Computed values

- TeBr3 (space group Cm, No. 8), at p = 0.5 GPa: HSE06+D3 maximum first-shell Br–neighbour separation r_max 2.848 Å, dilatation ΔV/V -6.432 %